## La2LiO6Sb (space group P21/c), electrons in the conduction band
r²SCAN with spin–orbit coupling results
Seebeck coefficient at 600 K and a carrier concentration of 1e+18 cm⁻³: -603 μV/K
Seebeck coefficient at 600 K and a carrier concentration of 1e+19 cm⁻³: -405 μV/K
Seebeck coefficient at 600 K and a carrier concentration of 1e+20 cm⁻³: -215 μV/K
Seebeck coefficient at 600 K and a carrier concentration of 1e+21 cm⁻³: -63 μV/K